Simulation summary

- Li₂IBr (P4/mmm, no. 123): LDA (remark: doubtful: the cell and its end members may not have kept one structure) LiBr–LiI mixing energy (Fm-3m endmembers as reference) 28.51 meV per atom